DFT results

When monoclinic K5PaS5 (space group C2/m) is calculated with r2SCAN+rVV10, the mean K Bader volume is 21.8 Å³, the mean Pa Bader volume is 19.8 Å³ and the mean S Bader volume is 37.3 Å³. When monoclinic Fr2MoO2S2 (space group C2/c) is calculated with r2SCAN+rVV10, the mean Fr Bader volume is 40.6 Å³, the mean Mo Bader volume is 12.8 Å³, the mean O Bader volume is 18.1 Å³ and the mean S Bader volume is 36.2 Å³. We ran r2SCAN+rVV10 on Sr3RhBi3 (space group C2/m) and found that its mean Sr Bader volume is 21.4 Å³, its mean Rh Bader volume is 27.2 Å³ and its mean Bi Bader volume is 44.0 Å³. We ran r2SCAN+rVV10 on orthorhombic MnMoS4 (space group Cmm2) and found that its mean Mn Bader volume is 9.2 Å³, its mean Mo Bader volume is 12.3 Å³ and its mean S Bader volume is 21.2 Å³. When C2H4ClF6OSb (space group P21/c) is calculated with r2SCAN+rVV10, the mean Sb Bader volume is 8.2 Å³, the mean H Bader volume is 5.1 Å³, the mean C Bader volume is 7.8 Å³, the mean O Bader volume is 13.6 Å³, the mean Cl Bader volume is 27.8 Å³ and the mean F Bader volume is 16.2 Å³. We ran DFT (r2SCAN) on orthorhombic CuInS2 (space group Pnma) and found that its mean Cu Bader volume is 13.9 Å³, its mean In Bader volume is 15.6 Å³ and its mean S Bader volume is 24.3 Å³. When MoNi4Pd (space group F-43m) is calculated with DFT (r2SCAN), the mean Mo Bader volume is 13.7 Å³, the mean Ni Bader volume is 10.5 Å³ and the mean Pd Bader volume is 15.2 Å³. We ran DFT (r2SCAN) on RuAl3 (space group Cmcm) and found that its mean Ru Bader volume is 32.1 Å³ and its mean Al Bader volume is 9.3 Å³. When CaAgTl (space group P-6m2) is calculated with DFT (r2SCAN), the mean Ca Bader volume is 15.0 Å³, the mean Ag Bader volume is 27.7 Å³ and the mean Tl Bader volume is 32.5 Å³. We ran r2SCAN+rVV10 on triclinic C16H12F4N2O3S (space group P-1) and found that its mean C Bader volume is 8.9 Å³, its mean H Bader volume is 5.2 Å³, its mean O Bader volume is 16.2 Å³, its mean N Bader volume is 13.0 Å³, its mean S Bader volume is 27.4 Å³ and its mean F Bader volume is 14.9 Å³. When monoclinic CeLaNiSe4 (space group P21/m) is calculated with DFT (r2SCAN), the mean La Bader volume is 21.5 Å³, the mean Ce Bader volume is 20.5 Å³, the mean Ni Bader volume is 13.1 Å³ and the mean Se Bader volume is 28.6 Å³. When trigonal Ba3Cu2Mg2P4 (space group P-3m1) is calculated with DFT (r2SCAN), the mean Ba Bader volume is 26.5 Å³, the mean Mg Bader volume is 6.6 Å³, the mean Cu Bader volume is 17.6 Å³ and the mean P Bader volume is 34.4 Å³. When orthorhombic CoSc3 (space group Pnma) is calculated with DFT (r2SCAN), the mean Sc Bader volume is 14.9 Å³ and the mean Co Bader volume is 32.4 Å³. When tetragonal BaCu2Zn9 (space group I41/amd) is calculated with DFT (r2SCAN), the mean Ba Bader volume is 24.3 Å³, the mean Cu Bader volume is 14.6 Å³ and the mean Zn Bader volume is 15.5 Å³. When hexagonal CaEuPd4Tl2 (space group P-6m2) is calculated with DFT (r2SCAN), the mean Ca Bader volume is 13.5 Å³, the mean Eu Bader volume is 19.4 Å³, the mean Pd Bader volume is 22.3 Å³ and the mean Tl Bader volume is 24.6 Å³. When orthorhombic InMg2N (space group Cmcm) is calculated with DFT (r2SCAN), the mean Mg Bader volume is 6.0 Å³, the mean In Bader volume is 33.8 Å³ and the mean N Bader volume is 21.3 Å³. We ran r2SCAN+U on orthorhombic Cd2O5Pu (space group Cmcm) and found that its mean Cd Bader volume is 15.6 Å³, its mean Pu Bader volume is 14.3 Å³ and its mean O Bader volume is 15.7 Å³. We ran r2SCAN+U on trigonal Br6GeKNp (space group P-31c) and found that its mean K Bader volume is 23.4 Å³, its mean Np Bader volume is 22.4 Å³, its mean Ge Bader volume is 17.9 Å³ and its mean Br Bader volume is 43.1 Å³. We ran DFT (r2SCAN) on orthorhombic CuHfNaS3 (space group Cmcm) and found that its mean Na Bader volume is 9.7 Å³, its mean Cu Bader volume is 12.3 Å³, its mean Hf Bader volume is 12.2 Å³ and its mean S Bader volume is 27.2 Å³. When rhombohedral O25P6Sn5 (space group R-3) is calculated with DFT (r2SCAN), the mean Sn Bader volume is 10.8 Å³, the mean P Bader volume is 2.7 Å³ and the mean O Bader volume is 16.8 Å³. When KP2Po (space group P21/m) is calculated with r2SCAN+rVV10, the mean K Bader volume is 21.9 Å³, the mean P Bader volume is 22.9 Å³ and the mean Po Bader volume is 49.4 Å³. When rhombohedral Br6NaPb2Tl (space group R3) is calculated with r2SCAN+rVV10, the mean Na Bader volume is 10.0 Å³, the mean Tl Bader volume is 33.3 Å³, the mean Pb Bader volume is 25.6 Å³ and the mean Br Bader volume is 41.9 Å³. We ran DFT (r2SCAN) on monoclinic AgNiY2 (space group P21/m) and found that its mean Y Bader volume is 17.3 Å³, its mean Ni Bader volume is 25.7 Å³ and its mean Ag Bader volume is 28.9 Å³. We ran DFT (r2SCAN) on trigonal CaO6RhTe (space group P-31c) and found that its mean Ca Bader volume is 12.3 Å³, its mean Rh Bader volume is 11.0 Å³, its mean Te Bader volume is 8.7 Å³ and its mean O Bader volume is 14.1 Å³. When hexagonal CuP2Ti6 (space group P-62m) is calculated with DFT (r2SCAN), the mean Ti Bader volume is 11.8 Å³, the mean Cu Bader volume is 20.0 Å³ and the mean P Bader volume is 22.0 Å³. We ran r2SCAN+U on monoclinic Ca2CoNbO6 (space group P21/m) and found that its mean Ca Bader volume is 11.4 Å³, its mean Co Bader volume is 7.8 Å³, its mean Nb Bader volume is 8.6 Å³ and its mean O Bader volume is 12.8 Å³. We ran r2SCAN+U on LiFePtO4 (space group Imma) and found that its mean Li Bader volume is 3.4 Å³, its mean Fe Bader volume is 7.6 Å³, its mean Pt Bader volume is 12.7 Å³ and its mean O Bader volume is 13.4 Å³. When triclinic AuPSe3Sn (space group P-1) is calculated with r2SCAN+rVV10, the mean Au Bader volume is 24.0 Å³, the mean Sn Bader volume is 26.4 Å³, the mean P Bader volume is 20.0 Å³ and the mean Se Bader volume is 29.1 Å³. We ran DFT (r2SCAN) on tetragonal Hf2Pd3Sc (space group P4/mmm) and found that its mean Sc Bader volume is 11.4 Å³, its mean Hf Bader volume is 14.0 Å³ and its mean Pd Bader volume is 23.3 Å³. We ran DFT (r2SCAN) on tetragonal AuFe4 (space group I4/m) and found that its mean Fe Bader volume is 11.6 Å³ and its mean Au Bader volume is 19.0 Å³. When hexagonal InNi6Ti (space group P-6m2) is calculated with DFT (r2SCAN), the mean Ti Bader volume is 9.4 Å³, the mean Ni Bader volume is 12.2 Å³ and the mean In Bader volume is 13.7 Å³. We ran DFT (r2SCAN) on triclinic AgKO7S2 (space group P-1) and found that its mean K Bader volume is 19.9 Å³, its mean Ag Bader volume is 19.0 Å³, its mean S Bader volume is 3.8 Å³ and its mean O Bader volume is 15.8 Å³.